DFT results

| Formula | Space group | Theory | Remark | Result |
|---|---|---|---|---|
| BaPb | Cmcm | HSE06 + spin-orbit coupling | - | σa/τ (undoped, 300 K) 90 ×10¹⁸ per Ω m s; σa/τ (undoped, 600 K) 90 ×10¹⁸ per Ω m s; σa/τ (undoped, 900 K) 91 ×10¹⁸ per Ω m s; intrinsic b-axis conductivity normalised by the relaxation time τ at 300 K 23 ×10¹⁸ per Ω m s; intrinsic b-axis conductivity normalised by the relaxation time τ at 600 K 24 ×10¹⁸ per Ω m s; intrinsic b-axis conductivity normalised by the relaxation time τ at 900 K 26 ×10¹⁸ per Ω m s |
| BaAu2 | P6/mmm | HSE06 + spin-orbit coupling | - | σa/τ (undoped, 300 K) 460 ×10¹⁸ per Ω m s; σa/τ (undoped, 600 K) 460 ×10¹⁸ per Ω m s; σa/τ (undoped, 900 K) 460 ×10¹⁸ per Ω m s; σc/τ (undoped, 300 K) 230 ×10¹⁸ per Ω m s; σc/τ (undoped, 600 K) 230 ×10¹⁸ per Ω m s; σc/τ (undoped, 900 K) 230 ×10¹⁸ per Ω m s |
| monoclinic GeAs | - | HSE06 + spin-orbit coupling | - | intrinsic conductivity normalised by the scattering time τ along the axis of highest σ at 600 K 0.00097 ×10¹⁸ per Ω m s; intrinsic conductivity normalised by the scattering time τ along the axis of highest σ at 900 K 0.041 ×10¹⁸ per Ω m s; undoped σ/τ along the second-best conducting axis at 600 K 0.00075 ×10¹⁸ per Ω m s; undoped σ/τ along the second-best conducting axis at 900 K 0.034 ×10¹⁸ per Ω m s; undoped electrical conductivity over relaxation time along the third principal axis at 600 K 0.00043 ×10¹⁸ per Ω m s; undoped electrical conductivity over relaxation time along the third principal axis at 900 K 0.018 ×10¹⁸ per Ω m s |
| keutschite (AgCu2AsS4) | - | r2SCAN + spin-orbit coupling | The undoped crystal's own electrons and holes change the coefficient by 10 μV/K or more up to 10¹⁹ per cm³ at 600 K and up to 10²⁰ at 900 K, and the second set's often at heavier doping and lower temperature too. Those values hang on the gap, and on giving electrons and holes the same relaxation time. r2SCAN usually makes a gap too narrow. HSE06 gives these bands a gap of 1.21 eV | σa/τ (undoped, 300 K) 0.00039 ×10¹⁸ per Ω m s; σa/τ (undoped, 600 K) 0.075 ×10¹⁸ per Ω m s; σa/τ (undoped, 900 K) 0.66 ×10¹⁸ per Ω m s; σc/τ (undoped, 300 K) 0.00058 ×10¹⁸ per Ω m s; σc/τ (undoped, 600 K) 0.078 ×10¹⁸ per Ω m s; σc/τ (undoped, 900 K) 0.55 ×10¹⁸ per Ω m s |